Q: What does r2SCAN+rVV10 with HSE06 band edges give for Pm on Mg's site in Mg4SnSe6 [Cc] (site 4a at 0.13 0.1 0.79)?
A: The non-4f unpaired-electron count for net charge +1 is 0.00, the non-4f unpaired-electron count for net charge 0 is 1 and the non-4f unpaired-electron count for net charge -1 is 0.00.

Task: estimate the r2SCAN with HSE06 band edges result for substitutional thulium on the samarium site in O₅S₂Sm₂Ti₂ [I4/mmm, #139].
Answer: non-4f unpaired-electron count for net charge +1 1 and non-4f unpaired-electron count for net charge 0 0.00